At the HSE06 level, C6H18CaN2O7 (C2/c) shows a calculated electronic band gap of 6.5 eV.